Calculated properties

## FeCo2Ni (I-4m2)
DFT-r2SCAN results
reflectance at 450 nm: 57 %
reflectance at 550 nm: 62 %
reflectance at 633 nm: 63 %
reflectance at 650 nm: 63 %

## intermetallic SrLa2Co (R-3m)
DFT-r2SCAN results
reflectance at 450 nm: 53 %
reflectance at 550 nm: 52 %
reflectance at 633 nm: 57 %
reflectance at 650 nm: 58 %

## intermetallic Ti4Fe3Cu (P4/mmm)
DFT-r2SCAN results
reflectance at 450 nm: 49 %
reflectance at 550 nm: 51 %
reflectance at 633 nm: 52 %
reflectance at 650 nm: 52 %

## ScFeNiAl (F-43m)
DFT-r2SCAN results
reflectance at 450 nm: 45 %
reflectance at 550 nm: 46 %
reflectance at 633 nm: 54 %
reflectance at 650 nm: 54 %

## W2PdPt3 (Pmm2)
DFT-r2SCAN results
reflectance at 450 nm: 58 %
reflectance at 550 nm: 55 %
reflectance at 633 nm: 56 %
reflectance at 650 nm: 57 %

## intermetallic Rh2AgZn3 (P4/mmm)
DFT-r2SCAN results
reflectance at 450 nm: 51 %
reflectance at 550 nm: 57 %
reflectance at 633 nm: 58 %
reflectance at 650 nm: 57 %

## intermetallic HfRhIrAl (I-4m2)
DFT-r2SCAN results
reflectance at 450 nm: 41 %
reflectance at 550 nm: 46 %
reflectance at 633 nm: 56 %
reflectance at 650 nm: 58 %

## BiAs3 (bismuth arsenide) (R-3m)
r²SCAN+rVV10 results
reflectance at 450 nm: 51 %
reflectance at 550 nm: 50 %
reflectance at 633 nm: 50 %
reflectance at 650 nm: 50 %

## intermetallic CrMnIr2 (P4/mmm)
DFT-r2SCAN results
reflectance at 450 nm: 66 %
reflectance at 550 nm: 62 %
reflectance at 633 nm: 59 %
reflectance at 650 nm: 59 %

## BaZnGaGe2 (I-4m2)
DFT-r2SCAN results
reflectance at 450 nm: 58 %
reflectance at 550 nm: 61 %
reflectance at 633 nm: 58 %
reflectance at 650 nm: 57 %

## Sr2HoReO6 (strontium holmium rhenium oxide) (Fm-3m)
DFT-r2SCAN results
reflectance at 450 nm: 13 %
reflectance at 550 nm: 11 %
reflectance at 633 nm: 9 %
reflectance at 650 nm: 9 %

## La2Pd4Ge3As (P4mm)
DFT-r2SCAN results
reflectance at 450 nm: 39 %
reflectance at 550 nm: 46 %
reflectance at 633 nm: 44 %
reflectance at 650 nm: 44 %